Computed values

We ran r2SCAN on a (10-11)-oriented surface of CoSn-type RhPb (top layer 2 Rh, then Pb) and found that its vacuum work function is 4.5 eV.
When a film, in (110) orientation, of Ag1 Ni2 Si1 (thickness: approx. 8 Å, indexing: ordered cell, substitution: Zn for outermost Ag) is calculated with HSE06 (remark: doubtful), the vacuum work function is 4.6 eV.
When a (101)-oriented surface of Ba3 Ca4 [I4/mmm, tetragonal] (9.2-Å-thick slab) is calculated with PBEsol, the vacuum work function is 2.6 eV.
We ran r2SCAN on a (01-12)-oriented surface of Ca1 Nb1 O3 [R3c, rhombohedral] (top layer O, then Nb) and found that its vacuum work function is 1.9 eV.
We ran HISS on a (100)-oriented surface of Al3 Ga2 O8 [C2/m, monoclinic] (4.5-Å-thick slab) and found that its vacuum work function is 7.5 eV.
When a (11-23)-oriented surface of C1 Ge1 Th2 [R-3m, rhombohedral] is calculated with r2SCAN+rVV10, the vacuum work function is 2.6 eV.
When a (001)-oriented surface of Ba1 In2 Pd1 Sn1 [I4mm, tetragonal] (top layer Ba, then Sn) is calculated with r2SCAN, the vacuum work function is 2.2 eV.
We ran r2SCAN on a (100)-oriented surface of Ag1 Mg4 Zr1 [P4/mmm, tetragonal] (top layer a half-occupied layer of Mg2Ag, then Mg2Zr) and found that its vacuum work function is 3.5 eV.